Formula; Symmetry; System; Theory; Result
W3MoCu2Co10; P4/mmm; -; PBEsol; E_f 0.01 eV per atom
InGa3Sb3As; R3m, No. 160; -2% uniaxial strain parallel to [11-20]; PET-OMat-S (machine-learned potential); cell volume per atom 29.6 Å³ per atom
Mg2Zn15Ga2; R-3m, No. 166; -; r2SCAN; "unscreened Drude plasma energy 5.51 eV; smallest principal value of unscreened ħω_p 5.43 eV; energy of the lowest-lying plasmon 12.32 eV; plasmonic figure of merit −ε′/ε″ at 633 nm 0.76; solar absorptance of an opaque sample 20 %; light transmittance τ_v of a 10 nm layer 9 %"
Ti7Mn2; C2/m, No. 12; -; r2SCAN; "elastic constant C44 38.7 GPa; elastic constant C55 58.9 GPa; elastic constant C66 60.7 GPa; elastic constant C15 -16.4 GPa; elastic constant C25 4.5 GPa; elastic constant C35 10.4 GPa"